Calculated properties

CdMgTe₂ (Pmn2₁); DFT (LDA); conventional cell volume: 264.4 Å³; number of formula units Z: 2; volume per atom: 33.05 Å³
MgRuGe2O6 (C2/m); DFT-HSE06; unit cell volume (Z = 2): 219.2 Å³
bismuthinite (Bi2S3) (Pnma); BEEF-vdW; volume of the conventional unit cell: 547.0 Å³; number of atoms in the cell: 20
Ac₂H (R3m); r2SCAN+rVV10; unit cell volume (hexagonal axes): 297.2 Å³; number of atoms in the cell: 9